Computed values

TaNi5 (space group Cmmm) by EAM (force field) -> conventional cell volume (Z = 2) 138.8 Å³